DFT results

[r²SCANh] LiMgAlH₆ (#150): total magnetization per formula unit = 0.00 μB
[GGA-PBE] Fe₃C (#62): total magnetization per formula unit = 4.54 μB
[r²SCAN+rVV10] LiNbTe₂ (#194): total magnetization per formula unit = 0.00 μB
[r²SCAN] Fe4Pd5 (I4/mmm): total magnetization per formula unit = 14.44 μB